At the r²SCAN+U level, triclinic MnCrV4O12 [P1, No. 1] shows an isochoric molar heat capacity at 50 K of 54 J/(mol K), an isochoric molar heat capacity at 100 K of 142 J/(mol K), an isochoric molar heat capacity at 200 K of 263 J/(mol K), an isochoric molar heat capacity at 298 K of 329 J/(mol K), an isochoric molar heat capacity at 600 K of 409 J/(mol K) and an isochoric molar heat capacity at 1000 K of 432 J/(mol K).
According to r2SCAN, rhombohedral Pd2Cu2Sb [R-3m, No. 166] has an energy above the convex hull of 88 meV per atom, a crystal binding energy relative to isolated atoms of 3.89 eV per atom, a DOS at EF of 0.34 per eV per atom, a bare Sommerfeld coefficient of 4.05 mJ/(mol K²), a ρ of 10.23 g/cm3 and a DFT+SOC formation energy of -0.174 eV per atom.